{"compound": "K4BaV6O18", "space_group": "R3c", "method": "r2SCAN", "bulk elastic modulus [GPa]": 28}
{"compound": "iridium(III) sulfide", "space_group": "Pbcn, No. 60", "system": "at 300 kelvin", "method": "r2SCAN", "third-order force as a percentage of the second-order force for classical thermal displacements": 10, "percentage contribution of four-phonon processes to the scattering of heat-carrying phonons": 3, "wave-like tunneling share of κ_L in percent": 0.00}
{"compound": "NiV3O8", "space_group": "P1, No. 1", "method": "r²SCAN+U", "Curie–Weiss temperature [K]": 3.5}
{"compound": "Na5Hf2F13", "space_group": "C2/m, No. 12", "system": "niobium replacing hafnium", "method": "r²SCAN with HSE06 band edges", "zero-phonon transition energy for hole capture by the q = 0 defect [eV]": 5.16, "Franck–Condon relaxation energy on hole trapping by the 0 charge state [eV]": 1.61, "average phonon energy for hole capture in charge state 0 [meV]": 61, "lower-bound estimate of the Huang–Rhys parameter S for hole trapping in charge state 0": 26.5, "photoluminescence peak energy for radiative recombination of a valence-band hole with the defect in charge state 0 [eV]": 3.55}
{"compound": "CdIn4As4Se", "space_group": "R3m, No. 160", "system": "carbon replacing arsenic, 3a (0, 0, 0.25), allowed μ_i giving the lowest defect ΔH_f", "method": "r²SCAN+rVV10 with HSE06 band edges", "ΔH_f (E_F = E_VBM + E_g/2) [eV]": 2.35}
{"compound": "Hf3Ge3N8", "space_group": "R-3m, No. 166", "system": "-1.5% (11-20) biaxial strain", "method": "r2SCAN", "calculated direct gap E_g,dir [eV]": 2.073}
{"compound": "SrCo2Si", "space_group": "R-3m, No. 166", "method": "r2SCAN", "maximum spin moment within an atomic sphere [μB]": 1.69}
{"compound": "Hf3Zr3AlSb2", "space_group": "P-62m, No. 189", "method": "r2SCAN", "remark": "metallic, and in good metals electrons carry most of the heat", "ratio of bulk modulus to shear modulus": 1.88, "longitudinal sound velocity v_L [km s⁻¹]": 4.70, "transverse speed of sound [km s⁻¹]": 2.62, "mean sound velocity v_m [km s⁻¹]": 2.92, "Debye temperature [K]": 311, "κ_L,min [W/m-K]": 0.71}
{"compound": "Cs4Hg2PbSn", "space_group": "Amm2", "method": "r²SCAN shifted to the HSE06 gap", "refractive index at 589 nm for light polarized along a": 3.51, "index of refraction for b-polarized light (589 nm)": 2.51, "n (E ∥ c, λ = 589 nm)": 4.33}
{"compound": "Ca3P4", "space_group": "Fdd2, No. 43", "method": "r2SCAN", "index of refraction for a-polarized light": 3.339, "refractive index for light polarized along the b axis": 3.004, "n_c": 2.904}
{"compound": "aluminum selenide", "space_group": "Cc, No. 9", "system": "aluminum self-interstitial, at the chemical potential limit most favorable to the defect", "method": "r²SCAN with HSE06 band edges", "remark": "further charges may be stable", "formation energy (charge -3, Fermi level at VBM) [eV]": 10.85}
{"compound": "Mg2ZnS3", "space_group": "P-3m1, No. 164", "system": "lattice parameters set to Mg2ZnSe3 values", "method": "TM", "calculated direct gap E_g,dir [eV]": 2.090}
{"compound": "ordered Mg0.25Zn0.75S0.5Se0.5", "space_group": "P3m1, No. 156", "system": "silver replacing zinc (site 4 of 6), 1/18 substitution", "method": "HSE06", "remark": "doubtful", "M_tot per cell [μB]": 0.000, "largest local spin magnetic moment μ_spin [μB]": 0.000}
{"compound": "GaP2O6F", "space_group": "C2/c, No. 15", "method": "r2SCAN", "ρ [g/cm^3]": 3.21}
{"compound": "GeAsSe", "space_group": "C2/m, No. 12", "system": "nitrogen replacing selenium, at the chemical potential limit most favorable to the defect", "method": "r²SCAN+rVV10 with HSE06 band edges", "formation energy (charge 0, Fermi level at VBM) [eV]": 3.22, "formation energy (charge -1, Fermi level at VBM) [eV]": 3.42}
{"compound": "Y3O4Cl", "space_group": "Cmcm, No. 63", "method": "r2SCAN", "specific heat capacity at constant volume c_V (T = 298 K) [J g⁻¹ K⁻¹]": 0.447}
{"compound": "Ca3Cu2Si3", "space_group": "Cmcm, No. 63", "method": "r2SCAN", "NN Si–Si separation [Å]": 2.32, "Cu–Si nearest-neighbor distance [Å]": 2.37, "Ca–Si nearest-neighbor distance [Å]": 2.97, "Ca–Cu nearest-neighbor distance [Å]": 2.99}
{"compound": "Y2Ag3ScS6", "space_group": "C2/m, No. 12", "method": "r2SCAN", "calculated smallest direct gap [eV]": 2.06}
{"compound": "La3Mg4Cu4", "space_group": "Immm, No. 71", "method": "r2SCAN", "ρλ figure of merit along the worst transport axis [×10⁻¹⁶ Ω m²]": 21.3}
{"compound": "ScCoAlGa", "space_group": "Cmc2_1, No. 36", "method": "AM05+U+SOC", "N(E) within ~0.2 eV of E_F [states/eV per atom]": 0.702}
{"compound": "ErGaO3", "space_group": "P6_3cm, No. 185", "method": "r²SCANh", "static ε_r": 11.7}
{"compound": "YbPt3Ga2", "space_group": "P6/mmm, No. 191", "method": "r2SCAN", "Pt–Ga nearest-neighbor distance [Å]": 2.55, "Yb–Ga nearest-neighbor distance [Å]": 3.21}
{"compound": "trigonal TiSe2(0001)/cubic PbSe(100)", "method": "r²SCAN+rVV10 with HSE06 band edges", "remark": "this method failed a lab check: a barrier's change between two metals on one substrate", "Schottky barrier height for holes [eV]": -0.173}
{"compound": "HfS2 on MoTe2", "method": "r²SCAN+rVV10", "interlayer binding energy [meV/Å^2]": 15.7, "d_int [Å]": 3.59, "interface dipole Δ [eV]": 0.157}